crystal & method & remark & result \\
\hline
film of monoclinic Ba3P14(010) on tetragonal Ca4As2O(001) & r2SCAN+rVV10 & - & interface separation energy 0.473 J/m2; smallest cross-interface atomic separation 2.87 angstrom; interface dipole barrier 1.09 eV \\
film of tetragonal CuAl2(110) on hexagonal BaAgSb(11-20), coincidence cell 3 & r2SCAN+rVV10 & this method failed a lab check: work of separation & interface separation energy 1.53 J/m2 \\